r2SCAN+rVV10 predicts that Ba6SbS2Cl3 (space group C2/m, No. 12) has a resistivity times mean free path along worst axis of 37.6 ×10⁻¹⁶ Ω m².
r²SCAN gives intermetallic Sc3ZrPt12 (space group P4/mmm, No. 123) a resistivity times mean free path along worst axis of 20.7 ×10⁻¹⁶ Ω m².
r²SCAN gives Ti5SiSb2 (space group I4/mcm, No. 140) a resistivity times mean free path along worst axis of 28.7 ×10⁻¹⁶ Ω m².
r²SCAN predicts that yttrium cobalt silicide (YCoSi2) (space group P2_1/m, No. 11) has a resistivity times mean free path along worst axis of 30.8 ×10⁻¹⁶ Ω m² and a spin polarisation of current of 23 %.